r2SCAN+rVV10 predicts that Sr2CaPt [Cmcm] has a volume of the conventional unit cell of 562.4 Å³ and a number of formula units Z of 4.

DFT (r2SCAN) predicts that Sn5C [I-4m2] has a unit cell volume of 337.3 Å³ and a number of formula units Z of 2.